Calculated properties

| crystal | symmetry | case | theory | theoretical E_gap [eV] |
|---|---|---|---|---|
| NpInTl2Br8 | P2/m | - | r²SCAN+U | 1.60 |
| MgCdSSe | R3m | -0.75% uniaxial strain along [0001] | GGA-PBEsol | 1.19 |
| AlFe8 | I4/mmm | - | r²SCAN | 0.00 |
| ZrCu2Rb2S4 | C2/m | (010) facet, film 3.8 angstroms in thickness | HSE | 3.05 |